Task: estimate the r²SCAN result for Sr3In6Sn5 in Pmmn, no. 59.
Answer: ΔE_hull 65 meV per atom, E_coh 2.93 eV per atom, Fermi-level density of states 0.35 per eV per atom, γ_bare 11.5 mJ/(mol K²), calculated density 6.07 g/cc and ΔH_f (incl. SOC) -0.354 eV per atom